Calculated properties

Formula  Space group  Functional  Result
MnIn3Br5  #140  r²SCAN+U+rVV10  band centre from the valence band top (filled shells, Br 4p) -2.95 eV
Mg2Si2AsP3  #5  DFT (r2SCAN)  band centre from the valence band top (filled shells, P 3p) -2.43 eV
CsNpBr4  #63  r²SCAN+U  band centre from the valence band top (filled shells, Br 4p) -2.28 eV
RbPbCrCl6  P312  r²SCAN+U+rVV10  band centre from the valence band top (filled shells, Cr 3d) -2.30 eV; electrons per atom (filled shells, Cl 3p) 5.5; band centre from the valence band top (filled shells, Cl 3p) -1.93 eV
Tl2AtBr  #166  r²SCAN+rVV10  band centre from the valence band top (filled shells, Br 4p) -2.29 eV
Tl2SmP2S7  #15  r²SCAN+rVV10  band centre from the valence band top (filled shells, S 3p) -2.26 eV
InTeBr  #14  r²SCAN+rVV10  band centre from the valence band top (filled shells, Te 5p) -1.81 eV; electrons per atom (filled shells, Br 4p) 5.4; band centre from the valence band top (filled shells, Br 4p) -1.87 eV
Rb2CdThS4  #10  r²SCAN+rVV10  band centre from the valence band top (filled shells, Th 5f) -1.20 eV; electrons per atom (filled shells, S 3p) 4.9; band centre from the valence band top (filled shells, S 3p) -1.55 eV
Cs2PaBr5Cl  I4mm  r²SCAN+rVV10  band centre from the valence band top (filled shells, Br 4p) -3.49 eV; electrons per atom (filled shells, Cl 3p) 5.4; band centre from the valence band top (filled shells, Cl 3p) -4.14 eV
BaSr2SnCl8  #47  r²SCAN+rVV10  band centre from the valence band top (filled shells, Cl 3p) -1.99 eV
KMgAsI6  #149  r²SCAN+rVV10  band centre from the valence band top (filled shells, I 5p) -1.26 eV
Rb2Li2PaTe4  #12  r²SCAN+rVV10  band centre from the valence band top (filled shells, Te 5s) -10.60 eV; electrons per atom (filled shells, Te 5p) 4.8; band centre from the valence band top (filled shells, Te 5p) -2.20 eV
KGaSe2  #15  r²SCAN+rVV10  band centre from the valence band top (filled shells, Se 4p) -1.69 eV
HgAsS2  #5  r²SCAN+rVV10  band centre from the valence band top (filled shells, S 3p) -2.72 eV